Calculated properties

Crystal  Space group  Functional  Result
La<sub>2</sub>S<sub>3</sub>  No. 62  r2SCAN+rVV10  nearest-neighbour La–S distance 2.88 Å
Y<sub>2</sub>IrPt<sub>3</sub>Si<sub>4</sub>  No. 115  r²SCAN  nearest-neighbour Pt–Si distance 2.39 Å; nearest-neighbour Ir–Si distance 2.46 Å; nearest-neighbour Y–Si distance 3.12 Å
Ba<sub>2</sub>SrSc<sub>2</sub>O<sub>6</sub>  No. 139  r²SCAN  nearest-neighbour Sc–O distance 1.97 Å; nearest-neighbour Sr–O distance 2.63 Å; nearest-neighbour Ba–O distance 2.67 Å
ZnMoO<sub>4</sub>  No. 15  r2SCAN+rVV10  nearest-neighbour Mo–O distance 1.75 Å; nearest-neighbour Zn–O distance 1.97 Å
Bi<sub>2</sub>AsSe  No. 13  r2SCAN+rVV10  nearest-neighbour Bi–As distance 2.79 Å; nearest-neighbour Bi–Se distance 2.93 Å
Ag3Co2Cl8  C2/m  r2SCAN+U  nearest-neighbour Co–Cl distance 2.27 Å; nearest-neighbour Ag–Cl distance 2.53 Å
CsPuVSe<sub>4</sub>  No. 11  r2SCAN+rVV10  nearest-neighbour V–Se distance 2.27 Å; nearest-neighbour Pu–Se distance 2.96 Å; nearest-neighbour Cs–Se distance 3.51 Å
Ho2CuB4O10  P21/c  r2SCAN+U  nearest-neighbour B–O distance 1.41 Å; nearest-neighbour Cu–O distance 1.94 Å; nearest-neighbour Ho–O distance 2.20 Å
Sc<sub>7</sub>Pd<sub>3</sub>  No. 186  r²SCAN  nearest-neighbour Sc–Pd distance 2.68 Å
La3NiSn3Ge2  P-62m  r²SCAN  nearest-neighbour Ni–Sn distance 2.83 Å; nearest-neighbour Sn–Ge distance 3.02 Å; nearest-neighbour La–Ni distance 3.03 Å
Sr2Pd4CuSn3  P-4m2  r²SCAN  nearest-neighbour Pd–Cu distance 2.64 Å; nearest-neighbour Pd–Sn distance 2.64 Å; nearest-neighbour Sr–Pd distance 3.46 Å
SrLaFe<sub>2</sub>O<sub>6</sub>  No. 11  r2SCAN+U  nearest-neighbour Fe–O distance 1.96 Å; nearest-neighbour La–O distance 2.47 Å; nearest-neighbour Sr–O distance 2.55 Å
LaIr<sub>3</sub>Ga<sub>2</sub>  No. 191  r²SCAN  nearest-neighbour Ir–Ga distance 2.52 Å; nearest-neighbour La–Ga distance 3.25 Å
Cs2Cu(SeO4)2  P-1  r2SCAN+U  nearest-neighbour Se–O distance 1.63 Å; nearest-neighbour Cu–O distance 1.94 Å; nearest-neighbour Cs–O distance 2.99 Å
La<sub>7</sub>Fe<sub>2</sub>Bi<sub>3</sub>  No. 65  r2SCAN+rVV10  nearest-neighbour La–Fe distance 2.48 Å; nearest-neighbour La–Bi distance 3.52 Å
BaIrZn<sub>2</sub>Ga  No. 123  r²SCAN  nearest-neighbour Ir–Ga distance 2.38 Å; nearest-neighbour Ir–Zn distance 2.45 Å; nearest-neighbour Ba–Zn distance 3.42 Å
Sc<sub>2</sub>Pd<sub>4</sub>ZnIn  No. 166  r²SCAN  nearest-neighbour Pd–Zn distance 2.69 Å; nearest-neighbour Sc–Pd distance 2.70 Å; nearest-neighbour Pd–In distance 2.82 Å
TbPdGe  No. 44  r²SCAN  nearest-neighbour Pd–Ge distance 2.54 Å; nearest-neighbour Tb–Pd distance 2.95 Å; nearest-neighbour Tb–Ge distance 2.98 Å
La4Y3In4  Immm  r²SCAN  nearest-neighbour Y–In distance 3.14 Å; La–La nearest-neighbor distance 3.16 Å
FrMn<sub>2</sub>O<sub>4</sub>  No. 2  r2SCAN+U  nearest-neighbour Mn–O distance 1.87 Å; nearest-neighbour Fr–O distance 3.03 Å
C16H15NO3S  P-1  r2SCAN+rVV10  nearest-neighbour H–O distance 0.97 Å; nearest-neighbour C–H distance 1.08 Å; C–C nearest-neighbor distance 1.36 Å; nearest-neighbour C–N distance 1.41 Å; nearest-neighbour O–S distance 1.43 Å
Y<sub>3</sub>Mg<sub>2</sub>  No. 123  r²SCAN  nearest-neighbour Y–Mg distance 3.30 Å; Y–Y nearest-neighbor distance 3.55 Å
TbRuGa<sub>3</sub>  No. 221  r²SCAN  nearest-neighbour Ru–Ga distance 2.65 Å; nearest-neighbour Tb–Ga distance 2.95 Å
Na8Sb2S  C2/m  r2SCAN+rVV10  nearest-neighbour Na–S distance 2.70 Å; Na–Na nearest-neighbor distance 3.09 Å; nearest-neighbour Na–Sb distance 3.11 Å
CaAg<sub>2</sub>MgCl<sub>6</sub>  No. 146  r²SCAN  nearest-neighbour Mg–Cl distance 2.51 Å; nearest-neighbour Ag–Cl distance 2.63 Å; nearest-neighbour Ca–Cl distance 2.71 Å
Cs3Rb4KCl8  R-3m  r2SCAN+rVV10  nearest-neighbour Rb–Cl distance 3.25 Å; nearest-neighbour K–Cl distance 3.27 Å; nearest-neighbour Cs–Cl distance 3.40 Å
Li<sub>2</sub>O<sub>2</sub>  No. 187  r²SCAN  O–O nearest-neighbor distance 1.52 Å; nearest-neighbour Li–O distance 1.94 Å
RbCuUTe3  Cmcm  r2SCAN+rVV10  nearest-neighbour Cu–Te distance 2.61 Å; nearest-neighbour U–Te distance 3.03 Å; nearest-neighbour Rb–Te distance 3.62 Å
C<sub>6</sub>H<sub>17</sub>BClN  No. 4  r2SCAN+rVV10  nearest-neighbour C–H distance 1.09 Å; nearest-neighbour H–B distance 1.20 Å; nearest-neighbour C–N distance 1.51 Å; nearest-neighbour B–Cl distance 1.89 Å
sulphotsumoite (Bi<sub>3</sub>Te<sub>2</sub>S)  -  r2SCAN+rVV10  nearest-neighbour Bi–S distance 3.00 Å; Bi–Bi nearest-neighbor distance 3.01 Å; nearest-neighbour Bi–Te distance 3.04 Å
SiPN<sub>3</sub>  No. 4  r²SCAN  nearest-neighbour P–N distance 1.53 Å; nearest-neighbour Si–N distance 1.64 Å
NiIrP  No. 216  r²SCAN  nearest-neighbour Ir–P distance 2.33 Å; nearest-neighbour Ni–P distance 2.33 Å